Simulation summary

Pd16Ni2B3 in C2/m, double counting: fixed, bands: pbesol, kelvin: 600 / PBEsol+DMFT at 600 K with a fixed double counting, paramagnetic / mass enhancement by DMFT 2.44 / electronic heat capacity coefficient γ by DMFT, per formula unit 58.0 mJ/(mol K²) / paramagnet's largest lasting local moment along one axis by DMFT 0.60 μB / largest instantaneous local moment along one axis by DMFT 1.07 μB
V2Rh3O10 in P42/mnm, double counting: following, bands: pbesol, kelvin: 600 / PBEsol+DMFT at 600 K, paramagnetic (remark: with its metals' d counts shifted unequally) / mass enhancement by DMFT 1.22 / electronic heat capacity coefficient γ by DMFT, per formula unit 19.7 mJ/(mol K²)